{"compound": "monoclinic C6H2N6O2", "space_group": "P21/c", "method": "HSE06", "computed energy band gap [eV]": 3.98}
{"compound": "NbVO4", "space_group": "P21/c", "method": "r²SCAN+SOC", "orbital magnetic moment of vanadium with spins along the b axis [μB]": -0.029}
{"compound": "tetragonal Ga3Co4Zr", "space_group": "P4/mmm", "method": "r2SCAN", "remark": "83% if the elements aren't told apart", "proportion of the equilibrium particle surface occupied by the dominant facet type [%]": 47}
{"compound": "CdAs2", "space_group": "I4122", "method": "r2SCAN", "VBM shift per unit temperature at 300 K excluding lattice expansion [meV/K]": 0.26, "zero-point renormalization of the valence band maximum at fixed lattice parameters [meV]": 19, "VB edge energy shift ΔEv at 300 K excluding lattice expansion [meV]": 85}
{"compound": "α-quartz SiO2", "space_group": "P3221", "system": "Al on Si's site next to N on O's site", "method": "r2SCAN", "ε(0/+1) − Ev [eV]": 0.45, "ε(-1/0) − Ev [eV]": 2.24, "ε(-2/-1) − Ev [eV]": 4.72}
{"compound": "cubic MnBa4Sb3O12", "space_group": "Im-3m", "method": "r²SCAN+U", "barium electric field gradient (Vzz) [×10²¹ V/m²]": -2.06, "electric field gradient asymmetry η at the barium nucleus": 0.00, "absolute value of the nuclear quadrupole coupling constant of barium [MHz]": 11.8, "position of the highest-frequency peak in the barium NQR spectrum [MHz]": 5.88, "antimony electric field gradient (Vzz) [×10²¹ V/m²]": -18.8, "electric field gradient asymmetry η at the antimony nucleus": 0.00}
{"compound": "cubic Pd7Ge", "space_group": "Fm-3m", "method": "r2SCAN", "Pd 4d electron count per atom (filled states)": 9.3, "EF-referenced center of mass of the occupied Pd 4d partial DOS [eV]": -2.65, "Ge 4s electron count per atom (filled states)": 1.5, "EF-referenced center of mass of the occupied Ge 4s partial DOS [eV]": -8.65, "Ge 4p electron count per atom (filled states)": 2.5, "EF-referenced center of mass of the occupied Ge 4p partial DOS [eV]": -4.34}
{"compound": "monoclinic trirhenium nonaiodide (ReI3)", "space_group": "P21/m", "method": "r²SCAN+rVV10", "magnetic moment [μB/atom]": 0.00}
{"compound": "orthorhombic BeHg2Te3", "space_group": "Cmc21", "method": "r²SCAN+rVV10", "atomic volume [A^3/atom]": 29.9}
{"compound": "tetragonal RhScMg", "space_group": "I4mm", "method": "HSE06", "atomic volume [A^3/atom]": 18.4}
{"compound": "monoclinic Ba6Te2Se3S", "space_group": "C2/m", "method": "r²SCAN+rVV10", "formation energy relative to the convex hull [meV per atom]": 27, "cohesive energy Ec [eV per atom]": 4.75, "crystallographic density Dx [g cm⁻³]": 4.93, "heat of formation with spin-orbit effects included [eV per atom]": -2.281}
{"compound": "monoclinic Ag3SrGe2", "space_group": "C2/m", "method": "r2SCAN", "real part ε1 of the complex permittivity for 633 nm light": -1.7, "ε2 at 633 nm": 11}
{"compound": "monoclinic AuFeSr2O6", "space_group": "C2/m", "method": "HSE06", "computed energy band gap [eV]": 2.03}
{"compound": "ZnGeAsP", "space_group": "R3m", "system": "at 300 K", "method": "r2SCAN", "median phonon group velocity (heat-carrying modes, minimum-κ direction) [km/s]": 1.5, "median phonon scattering time for heat-carrying modes in the direction of poorest heat conduction [ps]": 69}
{"compound": "β-gallium sesquioxide", "system": "(Mg(Ga)–Mg(Ga)) defect complex", "method": "HSE06", "total magnetisation (charge state +1) [μB]": 3, "total magnetisation (charge state 0) [μB]": 2, "total magnetisation (charge state -1) [μB]": 1, "total magnetisation (charge state -2) [μB]": 0}
{"compound": "CaCu4Al8", "space_group": "I4/mmm", "method": "r2SCAN", "highest phonon energy ħω_max [meV]": 47}